Computed values

NaPbVF6 (space group P-31c) by r²SCAN+U -> μ_V 1.54 μ_B
SrIrZnGa2 (space group P4/mmm) by DFT (r2SCAN) -> μ_Sr 0.06 μ_B, μ_Ir 0.10 μ_B